DFT-HSE06 run on β-Ga2O3 (space group C2/m), C on O's site next to Mg on Ga's site (remark: the host may rearrange around C_O–Mg_Ga(+3)) finished: total magnetic moment in charge state +3 = 0 Bohr magnetons
DFT-HSE06 run on 4H-silicon carbide, C_Si–Cl_C pair (remark: C_Si–Cl_C(-1) can rearrange into a lower defect; C_Si–Cl_C can rearrange into a lower defect) finished: total magnetic moment in charge state -1 = 0 Bohr magnetons
DFT-HSE06 run on alpha-quartz SiO2 (space group P3221), Ge on Si's site next to Hf on Si's site finished: total magnetic moment in charge state 0 = 0 Bohr magnetons
DFT-HSE06 run on zincblende Si₀.₅Ge₀.₅, As_Si–Sb_Si pair, ordered alloy finished: total magnetic moment in charge state +2 = 0 Bohr magnetons, total magnetic moment in charge state +1 = 1 Bohr magnetons
DFT-HSE06 run on monoclinic hafnium oxide (space group P2₁/c), C_O–W_Hf pair (remark: the host may rearrange around C_O–W_Hf(+4); C_O–W_Hf can rearrange into a lower defect) finished: total magnetic moment in charge state +4 = 0 Bohr magnetons
DFT-HSE06 run on diamond cubic Si (space group Fd-3m), C on Si's site next to interstitial Cu finished: total magnetic moment in charge state +1 = 0 Bohr magnetons
DFT-HSE06 run on wurtzite gallium nitride, Cd_Ga–V_Ga pair (remark: Cd_Ga–v_Ga(+2) can rearrange into a lower defect; the host may rearrange around Cd_Ga–v_Ga(+2); Cd_Ga–v_Ga can rearrange into a lower defect) finished: total magnetic moment in charge state +2 = 2 Bohr magnetons